Computed values

DFT-r2SCAN predicts that Sc4Ag2ZnGa (R-3m) has an unscreened intraband plasma energy of 4.04 eV, a lowest plasmon energy of 12.70 eV, a solar absorptivity of the opaque material of 49 %, a VLT (10 nm film) of 35 %, a spectral extent of optical hyperbolicity of 0.00 eV and a mean ε2 over 800–2500 nm (interband only, no Drude term) of 12.